Calculated properties

[PET-MAD-S 1.6 (machine-learned potential)] Al₃As₄Ga (Cm): volume of the unit cell = 366.8 Å³, number of atoms in the cell = 16
[PBE] C₅Si₄Sn (Cm): volume of the unit cell = 230.0 Å³, number of atoms in the cell = 20
[r2SCAN+D3(BJ)] I₆MgSr₂ (C2/m): volume of the unit cell (Z = 2) = 761.4 Å³
[PBE] O₆PbSrTa₂ (P4/mmm): volume of the unit cell (Z = 1) = 135.1 Å³, volume per atom = 13.51 Å³
[SevenNet-0 (machine-learned potential)] AlAs₄Ga₂In (I4̄2m): volume of the unit cell (16 atoms) = 401.1 Å³
[EAM (force field)] PdPt (P6̄m2): volume of the unit cell = 29.76 Å³, number of atoms in the cell = 2
[HSE06] CaAlO(BO3) (Ccc2): volume of the unit cell = 726.9 Å³, number of atoms in the cell = 56, volume per atom = 12.98 Å³
[r²SCAN] Ga₃Mn₂ (P4/mmm): volume of the unit cell (5 atoms) = 75.55 Å³, volume per atom = 15.11 Å³
[r²SCAN] Ag₂In₄Li (P4/mmm): volume of the unit cell (7 atoms) = 150.9 Å³
[PBE0] thallium hexafluoroaluminate (C2/m): volume of the unit cell = 360.2 Å³, number of formula units Z = 2, volume per atom = 18.01 Å³
[MACE-MPA-0 (machine-learned potential)] Hf₂S₈TiZr (C222): volume of the unit cell (24 atoms) = 546.0 Å³
[vdW-DF3-opt1] AgCaCl₆NaPb (R3): volume of the unit cell (hexagonal axes) = 788.7 Å³, number of atoms in the cell = 30, volume per atom = 26.29 Å³